| Compound | Space group | Functional | Compression modulus [GPa] |
|---|---|---|---|
| tetragonal Al5 Rh1 Ti1 | P4/mmm, No. 123 | r²SCAN | 124 |
| HfNbNi | Ima2 | GGA-PBEsol | 175 |
| rhombohedral Cs1 Pr1 S2 | R-3m, No. 166 | r2SCAN+rVV10 | 43 |
| LaPd4In6 | P-6m2 | r²SCAN | 100 |
| tetragonal ordered In0.25Ga0.5Al0.25Sb | I-4, No. 82 | GGA-PBEsol | 50 |
| cubic Mg1 Rh1 Sm4 | F-43m, No. 216 | r²SCAN | 52 |
| Fe3VO6 | Ibca | r2SCAN+U | 203 |
| rhombohedral Cr3 Cu2 Mn1 Se8 | R-3m, No. 166 | r²SCAN | 78 |
| Cs2Mg2PBi | P4mm | PET-MAD-S 1.6 (machine-learned potential) | 19 |
| NaBiW2O8 | I-4 | r2SCAN+rVV10 | 84 |
| orthorhombic Au3 Ba2 Si1 | Pmm2, No. 25 | r²SCAN | 54 |
| tetragonal Ag2 Bi1 Mg1 | P4/mmm, No. 123 | r²SCAN | 66 |